Calculated properties

crystal & symmetry & method & result \\
\hline
ScCuIn intermetallic & P6₃/mmc & r2SCAN & unit-cell volume 112.2 Å³; number of formula units Z 2 \\
WO3 & P6mm & r2SCAN & cell volume 182.2 Å³; number of formula units Z 3 \\
NbRu₂Co intermetallic & P4/mmm & rSCAN & volume of the unit cell 54.84 Å³; number of formula units Z 1 \\
copper zinc aluminum selenide (Cu₂ZnAl₂Se₅) & Cm & r2SCAN & conventional cell volume (Z = 2) 437.0 Å³; volume per atom 21.85 Å³ \\